DFT results

compound, symmetry, method, result
Ni8GeSi2, Immm, r2SCAN, (ρλ)_max (worst transport axis) 21.2 ×10⁻¹⁶ Ω m²
MgPd₃Sn₃, R3̄, r2SCAN, (ρλ)_max (worst transport axis) 21.9 ×10⁻¹⁶ Ω m²
NiRh, C2/m, r2SCAN, (ρλ)_max (worst transport axis) 7.48 ×10⁻¹⁶ Ω m²; transport spin polarization -11 %
Co₂CrTe₆, R3, r2SCAN, (ρλ)_max (worst transport axis) 55.9 ×10⁻¹⁶ Ω m²
Mg4Ir3Zn, I4/mmm, r2SCAN, (ρλ)_max (worst transport axis) 15.5 ×10⁻¹⁶ Ω m²
YRu₂SiP, I4mm, r2SCAN, (ρλ)_max (worst transport axis) 19.2 ×10⁻¹⁶ Ω m²
MgV2Ga4, I4/mmm, r2SCAN, (ρλ)_max (worst transport axis) 45.4 ×10⁻¹⁶ Ω m²
LaZrGa₃, Cmcm, r2SCAN, (ρλ)_max (worst transport axis) 85.1 ×10⁻¹⁶ Ω m²
ordered Sr₁.₅Ca₀.₅Pd, C2/m, r²SCAN+rVV10, (ρλ)_max (worst transport axis) 46.2 ×10⁻¹⁶ Ω m²
Ca₂Cu₄Ga₃Ge, P4̄m2, r2SCAN, (ρλ)_max (worst transport axis) 46.7 ×10⁻¹⁶ Ω m²
Hf3RhIrCuAl3, P-6, r2SCAN, (ρλ)_max (worst transport axis) 110 ×10⁻¹⁶ Ω m²
Ca₂IrAu, P4/mmm, r2SCAN, (ρλ)_max (worst transport axis) 21.9 ×10⁻¹⁶ Ω m²
Ti₄NbIn₅, P4/mmm, r2SCAN, (ρλ)_max (worst transport axis) 54.3 ×10⁻¹⁶ Ω m²
Y5In, Cmmm, r2SCAN, (ρλ)_max (worst transport axis) 39.0 ×10⁻¹⁶ Ω m²
BaLa3Se4, P63/mmc, r²SCAN+rVV10, (ρλ)_max (worst transport axis) 35.9 ×10⁻¹⁶ Ω m²
Sr₂Pd₃Al₄Si, P4̄m2, r2SCAN, (ρλ)_max (worst transport axis) 65.3 ×10⁻¹⁶ Ω m²